First-principles data

macedonite (TiPbO3) / HSE / cell parameter a 3.808 angstrom / unit cell dimension c 4.682 angstrom / density 7.413 g/cm3 / average nearest-neighbour interatomic distance 1.966 angstrom; vs experiment: a = 3.905 Å (tetragonal perovskite, 293 K), density = 7.9 g/cm³ (single crystal)